Calculated properties

- Ta2SiGe [Amm2, orthorhombic]: r2SCAN unit cell volume 126.4 Å³, number of atoms in the cell 8
- CdPb4S5 [I4/mmm]: PET-OMAD-S (machine-learned potential) cell volume (20 atoms) 494.7 Å³, volume per atom 24.73 Å³